compound, symmetry, functional, result
AgMgPtSc, "F-43m, cubic", r2SCAN, unit-cell volume (Z = 4) 281.4 Å³; volume per atom 17.59 Å³
YHfGe, P4/nmm, vdW-DF-cx, unit-cell volume 133.0 Å³; number of formula units Z 2
BFe2, "C2/m, monoclinic", HSE06, unit-cell volume 116.6 Å³; number of formula units Z 4
LaLu2Zn, "P4mm, tetragonal", N12, unit-cell volume (4 atoms) 109.5 Å³